Li3In2 [No. 166] by PBEsol → volume of the unit cell (hexagonal axes, Z = 3) 276.0 Å³
Sr2GdO4 [No. 55] by MACE-MPA-0 (machine-learned potential) → volume of the unit cell (Z = 2) 232.6 Å³, volume per atom 16.62 Å³
Mg2Sn2P3Sb [No. 5] by MACE-MPA-0 (machine-learned potential) → volume of the unit cell 436.5 Å³, number of formula units Z 2
Ni3AgSn2Bi [No. 8] by PBEsol → volume of the unit cell (14 atoms) 245.0 Å³, volume per atom 17.50 Å³
Mn3SnC [No. 221] by SevenNet-l3i5 (machine-learned potential) → volume of the unit cell (Z = 1) 58.88 Å³
V2MoAu [No. 123] by r²SCAN → volume of the unit cell 60.08 Å³, number of atoms in the cell 4
SrAgIn2 [No. 166] by r²SCAN → volume of the unit cell (hexagonal axes, Z = 3) 344.4 Å³
In6AlSb7 [No. 146] by HSE06 → volume of the unit cell (hexagonal axes, Z = 3) 1434 Å³
Au3Cu3Ga2 [No. 47] by BEEF-vdW → volume of the unit cell (Z = 1) 125.5 Å³
Mg3Ge2 [No. 96] by r²SCAN → volume of the unit cell (Z = 4) 392.7 Å³
Ba5In2Bi6 [Pbam] by r²SCAN+rVV10 → volume of the unit cell 1035 Å³, number of formula units Z 2
KPrO2 [No. 166] by PBEsol → volume of the unit cell (hexagonal axes, Z = 3) 205.0 Å³
GeTi4C4Sn [No. 82] by PBEsol → volume of the unit cell (20 atoms) 301.7 Å³
WVS4 [No. 187] by r²SCAN+rVV10 → volume of the unit cell 107.1 Å³, number of formula units Z 1, volume per atom 17.84 Å³
NaCl-type zinc selenide by PET-MAD-S 1.6 (machine-learned potential) → volume of the unit cell 150.2 Å³, number of formula units Z 4
Sr8HfTi7O24 [No. 107] by r²SCAN+U → volume of the unit cell (80 atoms) 978.4 Å³
Na3AgO [Pm-3m] by SevenNet-l3i5+D3(BJ) (machine-learned potential) → volume of the unit cell 100.6 Å³, number of atoms in the cell 5, volume per atom 20.12 Å³
U3As4 [I-43d] by r²SCAN → volume of the unit cell (28 atoms) 635.2 Å³
NaLi2Se2S7 [No. 44] by PBEsol → volume of the unit cell (24 atoms) 487.8 Å³, volume per atom 20.32 Å³
VW2TaO8 [No. 35] by r²SCAN → volume of the unit cell 263.8 Å³, number of atoms in the cell 24
GeSSe [No. 164] by PBE+D3(BJ) → volume of the unit cell 124.8 Å³, number of formula units Z 2
wurtzite SiGe [P63mc] by SevenNet-l3i5 (machine-learned potential) → volume of the unit cell 87.67 Å³, number of atoms in the cell 4
Dy3IrAl3Si2 [No. 189] by PBE → volume of the unit cell (Z = 1) 174.5 Å³
MnPt6Ni5 [P4/mmm] by PBE → volume of the unit cell 163.7 Å³, number of atoms in the cell 12, volume per atom 13.64 Å³
Cu2O (cuprous oxide) [No. 225] by LDA → volume of the unit cell (12 atoms) 125.3 Å³
NbAu2 [No. 71] by WC → volume of the unit cell (Z = 2) 102.5 Å³
GaP (gallium phosphide) [No. 194] by LDA → volume of the unit cell (4 atoms) 65.21 Å³
Hf2RuPt [No. 47] by PBEsol (remark: doubtful: it relaxed to a cell whose proportions differ from the given one's by over 8%) → volume of the unit cell 68.45 Å³, number of formula units Z 1
TaVO5 [No. 11] by PBEsol → volume of the unit cell 179.3 Å³, number of formula units Z 2
H (hydrogen) [No. 139] by LDA → volume of the unit cell 30.56 Å³, number of atoms in the cell 4
NbZrCGe [No. 187] by r²SCAN → volume of the unit cell 122.9 Å³, number of atoms in the cell 8
In2Bi2S2SeTe3 [No. 44] by PBEsol (remark: doubtful: it relaxed to a cell whose proportions differ from the given one's by over 8%) → volume of the unit cell 551.3 Å³, number of formula units Z 2